Q: What does r²SCAN give for Pt₇Ga [Fm3̄m]?
A: The magnetic moment per formula unit is 0.00 μB.

Q: What does GGA-PBE give for PbVCSn [P3m1] (remark: another spin order may be lower)?
A: The total spin moment is 1.74 μB per formula unit.

Q: What does r2SCAN+U give for rhombohedral iron(III) sulfate?
A: The total magnetic moment is 0.00 μB per formula unit.

Q: What does r2SCAN+rVV10 give for PdPtTe₂ [R3m]?
A: The net moment m per formula unit is 0.00 Bohr magnetons.

Task: estimate the r²SCAN result for HfZr₂C₃ [Immm].
Answer: net moment per formula unit 0.00 μB

Q: What does r2SCAN+U give for La₃TiO₆ [P1]?
A: The magnetic moment per formula unit is 0.00 μB.

Task: estimate the r²SCAN result for Rb2PdTeO5 [Cmcm].
Answer: total magnetic moment 0.00 μB per formula unit

Task: estimate the r²SCAN result for Ruddlesden–Popper NaLaTiO₄.
Answer: total spin moment 0.00 μB/formula unit

Q: What does r²SCAN give for KIn₃Cr₂VCl₁₂ [P1]?
A: The magnetic moment is 3.00 μB/formula unit.

Task: estimate the r²SCAN result for Ni₇Cd₂B₇ [Pmmn].
Answer: magnetic moment 0.00 μB per formula unit

Task: estimate the r²SCAN result for Ga₃SbSe₂Br₂ [Imm2].
Answer: magnetic moment 0.00 μB/formula unit

Task: estimate the optB86b-vdW result for NbMoS₄ [Pm].
Answer: net magnetic moment 0.00 μB/formula unit

Q: What does r²SCAN give for CoPd₂Au₄Zn₅ [P4/mmm]?
A: The net magnetic moment is 0.00 μB per formula unit.

Task: estimate the GGA-PBE result for Hf₃Ta₂Pt₃ [P6₃/mcm].
Answer: magnetic moment 0.00 μB/formula unit

Q: What does AM05 give for TaCoMo [P3m1] (remark: another spin order may be lower)?
A: The total magnetic moment is 1.91 μB/formula unit.

Q: What does r²SCAN give for Th₂V₃Tc [R3̄m]?
A: The magnetic moment per formula unit is 0.54 μB.

Task: estimate the GGA-PBEsol result for NdY₂O₄Cl [P4/mmm] (remark: another spin order may be lower).
Answer: total magnetic moment 2.92 μB per formula unit

Q: What does r²SCAN give for Si₂As₂Te [Cc]?
A: The net moment is 0.00 μB/formula unit.

Task: estimate the r2SCAN+rVV10 result for Hg₂AuTe₂Cl [C2].
Answer: magnetic moment 0.00 μB/formula unit

Q: What does r2SCAN+rVV10 give for CsHS₂O₇ [P1̄]?
A: The magnetic moment per formula unit is 0.00 μB.

Q: What does r²SCAN give for TaCoIr₆ [Fm3̄m]?
A: The total spin moment is 0.00 μB per formula unit.

Task: estimate the HSE result for Hf2TaTiO8 [C222] (remark: another spin order may be lower).
Answer: magnetic moment 1.00 μB/formula unit

Q: What does r²SCAN give for MgCoGe [Pnma]?
A: The total spin moment is 0.00 μB per formula unit.

Q: What does HSE give for Rb₂CuVO₄ [Pmn2₁]?
A: The net magnetic moment is 0.00 μB per formula unit.